crystal; symmetry; theory; remark; magnetic moment per formula unit [μB]
wurtzite magnesium telluride; -; r2SCAN+rVV10; -; 0.00
Cu4PtO5; P2/m; r2SCAN+U; -; 0.00
HfMnPt6; P4/mmm; r2SCAN meta-GGA; -; 5.0
VAl2; I4/mmm; r2SCAN meta-GGA; not the ground state; 1.02
LaYSe3; Pnma; r2SCAN meta-GGA; -; 0.00
KHI2; R-3m; r2SCANh; -; 0.00
CuFeIrO6; C2/c; r2SCAN+U; -; 0.00
Cr8Ru; R-3; r2SCAN meta-GGA; -; 0.00
WNiSiP; P63mc; DFT (PBE); -; 0.00
Ta11O2; P1; r2SCAN meta-GGA; -; 0.00
gadolinium nitride; Fm-3m; DFT (PBEsol); -; 7.00
CeVO4; I41/a; DFT (PBEsol); -; 1.00
UNi4Al; F-43m; DFT-LDA; -; 0.00
YbPdH3; Pm-3m; r2SCAN meta-GGA; -; 0.00
GeSi53; F-43m; HSE06 hybrid DFT; -; 0.00
TlCl; Cmcm; optB86b-vdW; -; 0.00
Li4Mo5O10; C2/m; r2SCAN+U; -; 0.00
Gd3Fe4AmO12; Pm; r2SCAN+U; -; 1.0
PtCuBe2; Fm-3m; r2SCAN+rVV10; -; 0.00
BaGaON; Pbca; r2SCAN meta-GGA; -; 0.00
calcite-type vanadium borate; -; r2SCAN+U+rVV10; -; 2.0
VNbSe4; Cmmm; MS2; another spin order may be lower; 1.63
Na2MnScSe4; P2/m; r2SCAN meta-GGA; -; 4.0
Cs2GeS3; C2/m; r2SCAN+rVV10; -; 0.00